Calculated properties

| compound | symmetry | case | functional | result |
|---|---|---|---|---|
| orthorhombic Y₂Ni₂Ga | Immm | - | r2SCAN | maximum distance from Ni to its first-shell neighbors 2.943 Å |
| α-nickel(II) molybdate | - | +0.8% biaxial strain in the (001) plane | HSE06 | maximum distance from Ni to its first-shell neighbors 2.123 Å; strain component in the direction normal to (001) -0.662 % |